First-principles data

At the DFT (r2SCAN) level, Chevrel phase InMo6Se8 (R-3) shows a cell volume (hexagonal axes) of 977.0 Å³ and a number of formula units Z of 3. At the DFT (r2SCAN) level, AgCoPd<sub>2</sub> (R-3m, rhombohedral) shows a cell volume V (hexagonal axes, Z = 3) of 175.8 Å³. According to r2SCAN+rVV10, MnS<sub>4</sub>Se<sub>2</sub>W<sub>2</sub> (Pc, monoclinic) has a unit cell volume of 338.4 Å³ and a number of formula units Z of 2. According to DFT (r2SCAN), Al<sub>3</sub>As<sub>2</sub>GaPSb (Cm, monoclinic) has a unit cell volume of 379.8 Å³ and a number of atoms in the cell of 16. At the DFT-PBEsol level, Al<sub>2</sub>CdHf<sub>8</sub>N<sub>5</sub>Pb (P3m1, trigonal) shows a cell volume of 261.5 Å³, a number of formula units Z of 1 and a volume per atom of 15.38 Å³. At the DFT-PBE level, CsCl-type InLa shows a volume of the unit cell (Z = 1) of 62.22 Å³. According to DFT-PBEsol, Al<sub>4</sub>CdP<sub>4</sub>Te (R3m, rhombohedral) has a unit cell volume (hexagonal axes) of 677.1 Å³ and a number of formula units Z of 3. At the DFT-PBEsol level, O<sub>2</sub>Sn (P3<sub>1</sub>21, trigonal) shows a conventional cell volume of 148.1 Å³, a number of formula units Z of 3 and a volume per atom of 16.45 Å³. According to MS2, pyrochlore Nd<sub>2</sub>O<sub>7</sub>Zr<sub>2</sub> has a unit-cell volume of 1214 Å³ and a number of formula units Z of 8. At the DFT (r2SCAN) level, BrNZn<sub>2</sub> (Pnma, orthorhombic) shows a unit-cell volume of 289.1 Å³ and a number of atoms in the cell of 16. According to DFT-PBE, AsFeMn (P-62m, hexagonal) has a cell volume V of 117.1 Å³ and a number of formula units Z of 3. At the HISS level, BaO<sub>6</sub>PRh (P312, trigonal) shows a unit-cell volume (9 atoms) of 117.8 Å³.